Simulation summary

1. As1 Ga4 P2 Sb1 (Cm, monoclinic): GGA-PBEsol cell volume V 363.6 Å³, number of formula units Z 2
2. Ge1 Rh1 S1 (P2_1, monoclinic): r²SCAN cell volume V 197.4 Å³, number of formula units Z 4
3. Cs3 In2 Tl1 (C2/m, monoclinic): GGA-PBE cell volume V 1220 Å³, number of formula units Z 4
4. C4 Nb3 Sc1 (Cmmm, orthorhombic): r²SCAN cell volume V (16 atoms) 183.0 Å³
5. Pb3 Se1 Te2 (P-3m1, trigonal): r²SCAN cell volume V (12 atoms) 396.0 Å³
6. ZrTi2Fe2Cu (I4mm): EAM (force field) cell volume V 351.7 Å³, number of atoms in the cell 24, volume per atom 14.66 Å³
7. cubic CsSnI3 (Pm-3m): r2SCAN+rVV10 cell volume V (Z = 1) 233.1 Å³
8. CsHg2InTe4 (I222): HSE cell volume V 687.7 Å³, number of atoms in the cell 16
9. NaLiH2 (P4/mmm): r²SCAN cell volume V 45.18 Å³, number of formula units Z 1, volume per atom 11.30 Å³
10. C1 Sn2 Zr2 (P6_3/mmc, hexagonal): r²SCAN cell volume V (Z = 2) 198.1 Å³, volume per atom 19.81 Å³
11. Mg1 O6 S2 (R3, rhombohedral): HSE06+D3(BJ) cell volume V (hexagonal axes, Z = 3) 371.4 Å³
12. Na2Ni3O6 (C2/m): HSE cell volume V 227.7 Å³, number of atoms in the cell 22
13. Al1 Bi1 O6 Sr2 (R-3, rhombohedral): HSE cell volume V (hexagonal axes, 30 atoms) 372.6 Å³, volume per atom 12.42 Å³
14. Ge2 Pd3 Pt1 Si2 (Pm, monoclinic): PET-MAD-S 1.6 (machine-learned potential) cell volume V (8 atoms) 124.6 Å³
15. Co8 Ir2 Ni1 Ru1 (C2, monoclinic): PET-OMat-S (machine-learned potential) cell volume V 284.5 Å³, number of formula units Z 2
16. Ge1 Mg1 Pb2 S4 (Pmm2, orthorhombic): GGA-PBEsol cell volume V 176.2 Å³, number of atoms in the cell 8, volume per atom 22.03 Å³
17. ZnZr2 (I4/mmm): DFT-LDA cell volume V (6 atoms) 113.9 Å³, volume per atom 18.98 Å³
18. Mg1 Pd3 Y2 (P4/mmm, tetragonal): DFT-LDA cell volume V (Z = 1) 111.2 Å³
19. SnSi2GeO8 (P-1): MACE-MPA-0 (machine-learned potential) cell volume V 113.9 Å³, number of formula units Z 1
20. MgHg3S2O2 (P3m1): DFT-LDA cell volume V 155.2 Å³, number of atoms in the cell 8, volume per atom 19.40 Å³
21. Fe5 Ga7 Y1 (Imm2, orthorhombic): r²SCAN cell volume V (Z = 2) 379.9 Å³
22. Pb3 Se2 Te3 Zn2 (Immm, orthorhombic): MACE-MPA-0 (machine-learned potential) cell volume V (Z = 2) 580.3 Å³, volume per atom 29.01 Å³
23. antiperovskite Ca3BiN (Pm-3m): r²SCAN cell volume V 116.4 Å³, number of formula units Z 1
24. Ag1 Au1 (Pmma, orthorhombic): MACE-MPA-0 (machine-learned potential) cell volume V 72.02 Å³, number of formula units Z 2
25. Mg3 O4 Zn1 (P-43m, cubic): vdW-DF3-opt1 cell volume V 95.08 Å³, number of formula units Z 1, volume per atom 11.89 Å³
26. Al1 Cr1 O6 Pt1 (P4_2nm, tetragonal): r²SCAN cell volume V 173.9 Å³, number of atoms in the cell 18
27. C1 Mo1 Si2 Ti1 Y2 (Cm, monoclinic): r²SCAN cell volume V 250.5 Å³, number of formula units Z 2
28. CaZn2P2 (P-3m1): GGA-PBEsol cell volume V 92.35 Å³, number of atoms in the cell 5, volume per atom 18.47 Å³
29. As2 Ba1 Cu2 (I4/mmm, tetragonal): GGA-PBEsol cell volume V 198.3 Å³, number of formula units Z 2, volume per atom 19.83 Å³
30. Ba1 P1 Ru1 (P4/nmm, tetragonal): r2SCAN+rVV10 cell volume V (Z = 2) 161.5 Å³, volume per atom 26.92 Å³
31. Ag1 Ga1 Mg1 Te3 (I-42d, tetragonal): r²SCAN cell volume V (48 atoms) 1519 Å³
32. Ba2 Gd1 In1 Te5 (Cmc2_1, orthorhombic): revPBE cell volume V (36 atoms) 1407 Å³